Task: estimate the r²SCAN result for AcMnIO6 in #149.
Answer: avg. Bader charge (Mn) 1.54 e, avg. Bader charge (Ac) 2.43 e, avg. Bader charge (I) 3.64 e and avg. Bader charge (O) -1.27 e